First-principles data

r²SCAN gives LaRhSi in P213 a formation energy of -1.05 eV/atom.
PBEsol gives a neutral native Sn interstitial in GeLi2S4Sn in Cm (32-atom host supercell, chemical potentials taken from the elemental phases) a formation energy of 1.93 eV.
r2SCAN+rVV10 gives C6H14N8O2 in C2/c a field gradient Vzz (O) of -13.3 ×10²¹ V/m², a field gradient's asymmetry (O) of 0.74, a quadrupole coupling size (O) of 8.26 MHz and a highest NQR line (O) of 2.28 MHz.
r²SCAN predicts that CdGaPS in R3m has an electron Frohlich coupling of 0.255, an electron polaron binding of 10 meV, an electron polaron mass of 0.13 m_e, a hole Frohlich coupling of 0.501, a hole polaron binding of 21 meV and a hole polaron mass of 0.54 m_e.
r2SCAN+U gives the neutral O vacancy in Fe2O7P2 in P-1 (lattice site 1a (0 0 0), μ_O at the O-rich limit) a change of net moment of 0.0 μB.
r²SCAN gives AgAlGeO4 in I-4 an electron density of states mass of 0.41 m_e, an effective density of conduction states at 300 K of 6.5e+18 per cm³, a distance to the next conduction band of 4.73 eV, a hole mass of 4.5 m_e, a hole density of states mass of 15 m_e and an effective density of valence states at 300 K of 1.4e+21 per cm³.
r2SCAN+rVV10 predicts that Au2SnTe3 in P-3m1 has a field gradient Vzz (Sn) of -2.02 ×10²¹ V/m², a field gradient's asymmetry (Sn) of 0.00, a field gradient Vzz (Te) of -11.9 ×10²¹ V/m² and a field gradient's asymmetry (Te) of 0.02.
r²SCAN predicts that Cu4La3Sn4 in Immm has a density of 7.55 g/cm³, an energy above competing phases of 7 meV/atom, a cohesive energy of 4.26 eV/atom and a states at Fermi level of 0.25 per eV per atom.
r²SCAN gives the neutral Nb vacancy in LaNb3O12Sr3 in R3 a change of the net moment by a vacancy of 1 μB.
r²SCAN gives CaLa2Ir2 in P4/mbm a bulk modulus of 78 GPa.
r²SCAN gives Sr2Pt4In3Sb in P-4m2 a plasma frequency of 4.09 eV, a rms Fermi velocity of 6.66 ×10⁵ m/s, a resistivity times mean free path of 20.5 ×10⁻¹⁶ Ω m², a lowest plasma frequency of 2.17 eV, a highest plasma frequency of 4.76 eV and a resistivity times mean free path along best axis of 15.2 ×10⁻¹⁶ Ω m².
r²SCAN gives CaN4WZn2 in Pmn21 an electron Frohlich coupling of 1.28, an electron polaron binding of 83 meV, an electron polaron mass of 1.1 m_e, a hole Frohlich coupling of 1.67, a hole polaron binding of 109 meV and a hole polaron mass of 2.0 m_e.
r2SCAN+rVV10 with HSE06 band edges predicts that F-43m BP(110) on Fd-3m La2Zr2O7(110) has a valence offset (film less substrate) of 2.43 eV and a conduction offset (film less substrate) of -1.17 eV.
r²SCAN gives GeNb14W in Cmmm an absorption of a small sphere in water (400 to 700 nm) of 12 μm²/μm³ and an absorption of a small sphere in water (700 to 1350 nm) of 3.7 μm²/μm³.
r²SCAN predicts that Sc8CAs3S3 in R-3m has a plasma frequency of 2.91 eV, a rms Fermi velocity of 3.53 ×10⁵ m/s, a resistivity times mean free path of 22.1 ×10⁻¹⁶ Ω m², a lowest plasma frequency of 2.71 eV, a highest plasma frequency of 3.01 eV and a resistivity times mean free path along best axis of 20.7 ×10⁻¹⁶ Ω m².
r2SCAN + SOC gives hole carriers in F4La2S2Sr in I4/mmm a Seebeck coefficient at 300 K (doping 1e+18 per cm³) of 547 μV/K, a Seebeck coefficient at 300 K (doping 1e+19 per cm³) of 351 μV/K, a Seebeck coefficient at 300 K (doping 1e+20 per cm³) of 173 μV/K and a Seebeck coefficient at 300 K (doping 1e+21 per cm³) of 69 μV/K.
r2SCAN+U gives B2Ba2O6V in C2/m (300 K) a lattice thermal conductivity within one 100 nm grain (a) of 3.1 W/(m K), a lattice thermal conductivity within one 100 nm grain (b) of 2.5 W/(m K) and a lattice thermal conductivity within one 100 nm grain (c) of 1.8 W/(m K).
r²SCAN predicts that Ba8PtSr6 in R-3 has a shear modulus of 5.7 GPa, a Young's modulus of 14.5 GPa, a Poisson ratio of 0.28, a density of 3.38 g/cm³, a hydrostatic bulk modulus of 10.8 GPa and a universal anisotropy index of 3.5.
r2SCAN shifted to the HSE06 gap predicts that CuO7P2Pd in C2/c has an onset of direct absorption at 1 per μm of 3.34 eV, a calculated onset above band gap of 0.17 eV, an onset of direct absorption at 10 per μm of 3.50 eV, a direct absorption at 589 nm of 0.00 per μm and an efficiency of an ideal solar cell 0.5 μm thick by direct absorption of 2.0 %.
r²SCAN gives Ba2BiCaO5 in Cmc21 a quadrupole coupling size (Bi) of 202 MHz and a highest NQR line (Bi) of 32.6 MHz.
r2SCAN+U gives LiCeO2 in P21/c (at 300 K) a frequency below which heat is carried (50%) of 54 cm-1 and a frequency below which heat is carried (90%) of 275 cm-1.
r²SCAN predicts that Ga2NiPt3Y2 in P3m1 has a mean Bader basin volume (Y) of 14.4 Å³, a mean Bader basin volume (Ni) of 15.5 Å³, a mean Bader basin volume (Pt) of 23.7 Å³ and a mean Bader basin volume (Ga) of 14.8 Å³.
r²SCAN gives NiRhSn2 in Pmc21 a volume of 17.7 Å³/atom.
r2SCAN+rVV10 predicts that Ni3RhTe8 in C2/m has an electrons per atom (filled shells, Ni 3d) of 8.8, a band centre from the Fermi level (filled shells, Ni 3d) of -2.55 eV, an electrons per atom (filled shells, Rh 4d) of 8.3, a band centre from the Fermi level (filled shells, Rh 4d) of -2.92 eV, an electrons per atom (filled shells, Te 5s) of 1.9 and a band centre from the Fermi level (filled shells, Te 5s) of -11.76 eV.
r²SCAN predicts that CuGeOP in R3m has a lowest optical phonon at the zone centre (negative if imaginary) of 23.76 cm⁻¹.
r²SCAN predicts that AsTe3V3 in P63/m (300 K) has a median free path (heat carriers) of 62 nm, a median speed (heat carriers) of 2.2 km/s and a median lifetime (heat carriers) of 26 ps.
r²SCAN gives WMnB in Pnma a bulk modulus of 307 GPa.
r²SCAN predicts that FeNi4Pd2Pt in Pmmm (keeping the FeCo2PtNi4 lattice) has a density of states within about 0.2 eV of the Fermi level of 0.876 states/eV per atom, a spin polarisation near the Fermi level of -63.52 %, a shear modulus (Hill average) of 114.8 GPa, a Young's modulus (Hill average) of 307.4 GPa, a largest spin moment on one atom of 3.185 μB and a Poisson's ratio (Hill average) of 0.338.
r2SCAN+rVV10 gives C12H14O4Zn in Cc a calculated least direct gap of 5.13 eV.
r²SCAN predicts that LiNi2P2 in I4/mmm has a mean interband ε2 from 800 to 2500 nm of 26.
HSE06 gives NaIn2GaBr4 in P2/m a calculated smallest direct gap of 1.882 eV.
r2SCAN+U gives O'3-NaNiO2 in C2/m an electron mass (along b) of 0.83 m_e, an electron mass (at 32° from the normal to the ab plane) of 2.0 m_e and an electron mass (at 32° from a) of 14 m_e.